Computed values

Within DFT (r2SCAN), Ca2MgAg4Zn3 in P-4m2 is found to have an unscreened plasma frequency of 5.88 eV, an rms Fermi velocity ⟨v_F²⟩^(1/2) of 7.88 ×10⁵ m/s, a ρ_0 × λ of 12.0 ×10⁻¹⁶ Ω m², a lowest free-carrier plasma energy of 5.65 eV, a highest plasma frequency ω_p in any direction of 5.99 eV and a resistivity scaling figure of merit ρλ for the best axis of 11.5 ×10⁻¹⁶ Ω m².
cubic Y3Fe4Si4 in #217 was studied in DFT (r2SCAN), where its unscreened plasma frequency equals 1.48 eV, its rms Fermi velocity ⟨v_F²⟩^(1/2) equals 1.38 ×10⁵ m/s and its ρ_0 × λ equals 36.0 ×10⁻¹⁶ Ω m².
Ca2Au3Ga4Al in P-4m2 was studied in DFT (r2SCAN), where its unscreened plasma frequency equals 5.77 eV, its rms Fermi velocity ⟨v_F²⟩^(1/2) equals 8.18 ×10⁵ m/s, its ρ_0 × λ equals 12.3 ×10⁻¹⁶ Ω m², its lowest free-carrier plasma energy equals 5.00 eV, its highest plasma frequency ω_p in any direction equals 6.12 eV and its resistivity scaling figure of merit ρλ for the best axis equals 10.7 ×10⁻¹⁶ Ω m².
Within DFT (r2SCAN), monoclinic Ca2Mg3Pt2Ga in #8 is found to have an unscreened plasma frequency of 4.00 eV, an rms Fermi velocity ⟨v_F²⟩^(1/2) of 5.20 ×10⁵ m/s, a ρ_0 × λ of 17.8 ×10⁻¹⁶ Ω m², a lowest free-carrier plasma energy of 2.54 eV, a highest plasma frequency ω_p in any direction of 4.63 eV and a resistivity scaling figure of merit ρλ for the best axis of 12.8 ×10⁻¹⁶ Ω m².
tetragonal Pd8In2Se in #123 was studied in DFT (r2SCAN), where its unscreened plasma frequency equals 2.96 eV, its rms Fermi velocity ⟨v_F²⟩^(1/2) equals 4.36 ×10⁵ m/s, its ρ_0 × λ equals 28.2 ×10⁻¹⁶ Ω m², its lowest free-carrier plasma energy equals 2.86 eV, its highest plasma frequency ω_p in any direction equals 3.01 eV and its resistivity scaling figure of merit ρλ for the best axis equals 24.7 ×10⁻¹⁶ Ω m².
Within DFT (r2SCAN), cubic ZrV4W in #216 is found to have an unscreened plasma frequency of 2.94 eV, an rms Fermi velocity ⟨v_F²⟩^(1/2) of 1.75 ×10⁵ m/s, a ρ_0 × λ of 11.6 ×10⁻¹⁶ Ω m² and a degree of transport spin polarisation of -6 %.
Within DFT (r2SCAN), hexagonal ZrNi6Ge6 in #191 is found to have an unscreened plasma frequency of 3.70 eV, an rms Fermi velocity ⟨v_F²⟩^(1/2) of 3.13 ×10⁵ m/s, a ρ_0 × λ of 13.0 ×10⁻¹⁶ Ω m², a lowest free-carrier plasma energy of 3.01 eV, a highest plasma frequency ω_p in any direction of 4.80 eV and a resistivity scaling figure of merit ρλ for the best axis of 9.39 ×10⁻¹⁶ Ω m².
orthorhombic BaCuAs2 in #42 was studied in DFT (r2SCAN), where its unscreened plasma frequency equals 3.01 eV, its rms Fermi velocity ⟨v_F²⟩^(1/2) equals 3.53 ×10⁵ m/s, its ρ_0 × λ equals 20.6 ×10⁻¹⁶ Ω m², its lowest free-carrier plasma energy equals 1.14 eV, its highest plasma frequency ω_p in any direction equals 3.73 eV and its resistivity scaling figure of merit ρλ for the best axis equals 14.2 ×10⁻¹⁶ Ω m².
Within DFT (r2SCAN), tetragonal MgTi2In2 in #127 is found to have an unscreened plasma frequency of 1.51 eV, an rms Fermi velocity ⟨v_F²⟩^(1/2) of 1.84 ×10⁵ m/s, a ρ_0 × λ of 44.6 ×10⁻¹⁶ Ω m², a lowest free-carrier plasma energy of 1.49 eV, a highest plasma frequency ω_p in any direction of 1.54 eV and a resistivity scaling figure of merit ρλ for the best axis of 42.5 ×10⁻¹⁶ Ω m².
orthorhombic SrCaAl in #62 was studied in DFT (r2SCAN), where its unscreened plasma frequency equals 1.76 eV, its rms Fermi velocity ⟨v_F²⟩^(1/2) equals 2.42 ×10⁵ m/s, its ρ_0 × λ equals 42.2 ×10⁻¹⁶ Ω m², its lowest free-carrier plasma energy equals 0.80 eV, its highest plasma frequency ω_p in any direction equals 2.58 eV and its resistivity scaling figure of merit ρλ for the best axis equals 19.9 ×10⁻¹⁶ Ω m².
CuSbTe3 in P21/m was studied in r²SCAN+rVV10, where its unscreened plasma frequency equals 3.01 eV, its rms Fermi velocity ⟨v_F²⟩^(1/2) equals 5.29 ×10⁵ m/s, its ρ_0 × λ equals 30.3 ×10⁻¹⁶ Ω m², its lowest free-carrier plasma energy equals 1.59 eV, its highest plasma frequency ω_p in any direction equals 3.56 eV and its resistivity scaling figure of merit ρλ for the best axis equals 20.4 ×10⁻¹⁶ Ω m².
monoclinic Ti4Ta2C3Sb3 in #15 was studied in DFT (r2SCAN), where its unscreened plasma frequency equals 3.57 eV, its rms Fermi velocity ⟨v_F²⟩^(1/2) equals 3.76 ×10⁵ m/s, its ρ_0 × λ equals 16.0 ×10⁻¹⁶ Ω m², its lowest free-carrier plasma energy equals 3.19 eV, its highest plasma frequency ω_p in any direction equals 3.78 eV and its resistivity scaling figure of merit ρλ for the best axis equals 14.3 ×10⁻¹⁶ Ω m².
Within DFT (r2SCAN), monoclinic MgNi3As2 in #12 is found to have an unscreened plasma frequency of 3.70 eV, an rms Fermi velocity ⟨v_F²⟩^(1/2) of 3.60 ×10⁵ m/s, a ρ_0 × λ of 14.5 ×10⁻¹⁶ Ω m², a lowest free-carrier plasma energy of 2.78 eV, a highest plasma frequency ω_p in any direction of 4.21 eV and a resistivity scaling figure of merit ρλ for the best axis of 12.1 ×10⁻¹⁶ Ω m².
tetragonal Mg3WRh4 in #123 was studied in DFT (r2SCAN), where its unscreened plasma frequency equals 4.98 eV, its rms Fermi velocity ⟨v_F²⟩^(1/2) equals 5.12 ×10⁵ m/s, its ρ_0 × λ equals 10.7 ×10⁻¹⁶ Ω m², its lowest free-carrier plasma energy equals 2.58 eV, its highest plasma frequency ω_p in any direction equals 5.82 eV and its resistivity scaling figure of merit ρλ for the best axis equals 7.94 ×10⁻¹⁶ Ω m².
tetragonal ordered Mg0.2Zn0.8Pt3 in #123 was studied in DFT (r2SCAN), where its unscreened plasma frequency equals 5.73 eV, its rms Fermi velocity ⟨v_F²⟩^(1/2) equals 4.45 ×10⁵ m/s, its ρ_0 × λ equals 7.67 ×10⁻¹⁶ Ω m², its lowest free-carrier plasma energy equals 5.23 eV, its highest plasma frequency ω_p in any direction equals 5.96 eV and its resistivity scaling figure of merit ρλ for the best axis equals 7.06 ×10⁻¹⁶ Ω m².
Within r²SCAN+rVV10, monoclinic IrCl4F6 in #14 is found to have an unscreened plasma frequency of 0.24 eV, an rms Fermi velocity ⟨v_F²⟩^(1/2) of 0.55 ×10⁵ m/s, a ρ_0 × λ of 525 ×10⁻¹⁶ Ω m², a lowest free-carrier plasma energy of 0.21 eV, a highest plasma frequency ω_p in any direction of 0.28 eV and a resistivity scaling figure of merit ρλ for the best axis of 381 ×10⁻¹⁶ Ω m².
tetragonal LaNiPdGe2 in #129 was studied in DFT (r2SCAN), where its unscreened plasma frequency equals 4.33 eV, its rms Fermi velocity ⟨v_F²⟩^(1/2) equals 4.78 ×10⁵ m/s, its ρ_0 × λ equals 13.0 ×10⁻¹⁶ Ω m², its lowest free-carrier plasma energy equals 3.02 eV, its highest plasma frequency ω_p in any direction equals 4.86 eV and its resistivity scaling figure of merit ρλ for the best axis equals 10.6 ×10⁻¹⁶ Ω m².
monoclinic La6Si2AsI3 in #12 was studied in r²SCAN+rVV10, where its unscreened plasma frequency equals 3.00 eV, its rms Fermi velocity ⟨v_F²⟩^(1/2) equals 4.85 ×10⁵ m/s, its ρ_0 × λ equals 28.0 ×10⁻¹⁶ Ω m², its lowest free-carrier plasma energy equals 1.75 eV, its highest plasma frequency ω_p in any direction equals 3.48 eV and its resistivity scaling figure of merit ρλ for the best axis equals 21.1 ×10⁻¹⁶ Ω m².
Within DFT (r2SCAN), triclinic Cr2Se3 (dichromium triselenide) in #2 is found to have an unscreened plasma frequency of 0.48 eV, an rms Fermi velocity ⟨v_F²⟩^(1/2) of 2.07 ×10⁵ m/s, a ρ_0 × λ of 481 ×10⁻¹⁶ Ω m², a lowest free-carrier plasma energy of 0.31 eV, a highest plasma frequency ω_p in any direction of 0.64 eV and a resistivity scaling figure of merit ρλ for the best axis of 286 ×10⁻¹⁶ Ω m².
Within DFT (r2SCAN), rhombohedral Ca3Pd4 in #148 is found to have an unscreened plasma frequency of 3.65 eV, an rms Fermi velocity ⟨v_F²⟩^(1/2) of 5.08 ×10⁵ m/s, a ρ_0 × λ of 19.8 ×10⁻¹⁶ Ω m², a lowest free-carrier plasma energy of 3.54 eV, a highest plasma frequency ω_p in any direction of 3.70 eV and a resistivity scaling figure of merit ρλ for the best axis of 19.3 ×10⁻¹⁶ Ω m².
Within r²SCAN+rVV10, monoclinic K2Tl2Te2S in #12 is found to have an unscreened plasma frequency of 0.90 eV, an rms Fermi velocity ⟨v_F²⟩^(1/2) of 4.21 ×10⁵ m/s, a ρ_0 × λ of 293 ×10⁻¹⁶ Ω m², a lowest free-carrier plasma energy of 0.26 eV, a highest plasma frequency ω_p in any direction of 1.45 eV and a resistivity scaling figure of merit ρλ for the best axis of 120 ×10⁻¹⁶ Ω m².
tetragonal Ca2NiCoN2 in #136 was studied in DFT (r2SCAN), where its unscreened plasma frequency equals 2.73 eV, its rms Fermi velocity ⟨v_F²⟩^(1/2) equals 4.25 ×10⁵ m/s, its ρ_0 × λ equals 28.3 ×10⁻¹⁶ Ω m², its lowest free-carrier plasma energy equals 0.60 eV, its highest plasma frequency ω_p in any direction equals 3.31 eV and its resistivity scaling figure of merit ρλ for the best axis equals 19.2 ×10⁻¹⁶ Ω m².
tetragonal LaCoAl6 in #123 was studied in DFT (r2SCAN), where its unscreened plasma frequency equals 4.27 eV, its rms Fermi velocity ⟨v_F²⟩^(1/2) equals 5.57 ×10⁵ m/s, its ρ_0 × λ equals 16.2 ×10⁻¹⁶ Ω m², its lowest free-carrier plasma energy equals 3.58 eV, its highest plasma frequency ω_p in any direction equals 4.58 eV and its resistivity scaling figure of merit ρλ for the best axis equals 14.3 ×10⁻¹⁶ Ω m².
Within DFT (r2SCAN), tetragonal Ba4RhO6 in #139 is found to have an unscreened plasma frequency of 1.98 eV, an rms Fermi velocity ⟨v_F²⟩^(1/2) of 3.30 ×10⁵ m/s, a ρ_0 × λ of 46.0 ×10⁻¹⁶ Ω m², a lowest free-carrier plasma energy of 0.04 eV, a highest plasma frequency ω_p in any direction of 2.42 eV and a resistivity scaling figure of merit ρλ for the best axis of 30.7 ×10⁻¹⁶ Ω m².
orthorhombic Sc3ON2 in #71 was studied in DFT (r2SCAN), where its unscreened plasma frequency equals 5.12 eV, its rms Fermi velocity ⟨v_F²⟩^(1/2) equals 7.43 ×10⁵ m/s, its ρ_0 × λ equals 14.2 ×10⁻¹⁶ Ω m², its lowest free-carrier plasma energy equals 4.80 eV, its highest plasma frequency ω_p in any direction equals 5.41 eV and its resistivity scaling figure of merit ρλ for the best axis equals 13.1 ×10⁻¹⁶ Ω m².
Within DFT (r2SCAN), monoclinic Sr6PdAu2N in #14 is found to have an unscreened plasma frequency of 1.85 eV, an rms Fermi velocity ⟨v_F²⟩^(1/2) of 2.54 ×10⁵ m/s, a ρ_0 × λ of 39.3 ×10⁻¹⁶ Ω m², a lowest free-carrier plasma energy of 1.61 eV, a highest plasma frequency ω_p in any direction of 1.98 eV and a resistivity scaling figure of merit ρλ for the best axis of 33.4 ×10⁻¹⁶ Ω m².
Within DFT (r2SCAN), BaAuZn2P in I4mm is found to have an unscreened plasma frequency of 4.12 eV, an rms Fermi velocity ⟨v_F²⟩^(1/2) of 7.56 ×10⁵ m/s, a ρ_0 × λ of 22.9 ×10⁻¹⁶ Ω m², a lowest free-carrier plasma energy of 1.87 eV, a highest plasma frequency ω_p in any direction of 4.87 eV and a resistivity scaling figure of merit ρλ for the best axis of 16.5 ×10⁻¹⁶ Ω m².
Within DFT (r2SCAN), tetragonal NdRh4B4 in #137 is found to have an unscreened plasma frequency of 3.62 eV, an rms Fermi velocity ⟨v_F²⟩^(1/2) of 3.44 ×10⁵ m/s, a ρ_0 × λ of 14.3 ×10⁻¹⁶ Ω m², a lowest free-carrier plasma energy of 2.69 eV, a highest plasma frequency ω_p in any direction of 4.01 eV and a resistivity scaling figure of merit ρλ for the best axis of 12.1 ×10⁻¹⁶ Ω m².
Within DFT (r2SCAN), tetragonal BaYPt in #129 is found to have an unscreened plasma frequency of 3.11 eV, an rms Fermi velocity ⟨v_F²⟩^(1/2) of 3.21 ×10⁵ m/s, a ρ_0 × λ of 17.2 ×10⁻¹⁶ Ω m², a lowest free-carrier plasma energy of 3.01 eV, a highest plasma frequency ω_p in any direction of 3.31 eV and a resistivity scaling figure of merit ρλ for the best axis of 14.9 ×10⁻¹⁶ Ω m².
monoclinic Y5Te6 in #12 was studied in r²SCAN+rVV10, where its unscreened plasma frequency equals 3.72 eV, its rms Fermi velocity ⟨v_F²⟩^(1/2) equals 6.11 ×10⁵ m/s, its ρ_0 × λ equals 22.7 ×10⁻¹⁶ Ω m², its lowest free-carrier plasma energy equals 3.44 eV, its highest plasma frequency ω_p in any direction equals 4.03 eV and its resistivity scaling figure of merit ρλ for the best axis equals 19.8 ×10⁻¹⁶ Ω m².
Within DFT (r2SCAN), tetragonal ScNb2Ga4 in #139 is found to have an unscreened plasma frequency of 3.53 eV, an rms Fermi velocity ⟨v_F²⟩^(1/2) of 4.99 ×10⁵ m/s, a ρ_0 × λ of 20.4 ×10⁻¹⁶ Ω m², a lowest free-carrier plasma energy of 3.45 eV, a highest plasma frequency ω_p in any direction of 3.69 eV and a resistivity scaling figure of merit ρλ for the best axis of 20.4 ×10⁻¹⁶ Ω m².
Within DFT (r2SCAN), orthorhombic Zr3Al in #59 is found to have an unscreened plasma frequency of 2.75 eV, an rms Fermi velocity ⟨v_F²⟩^(1/2) of 2.87 ×10⁵ m/s, a ρ_0 × λ of 19.8 ×10⁻¹⁶ Ω m², a lowest free-carrier plasma energy of 2.19 eV, a highest plasma frequency ω_p in any direction of 3.02 eV and a resistivity scaling figure of merit ρλ for the best axis of 17.0 ×10⁻¹⁶ Ω m².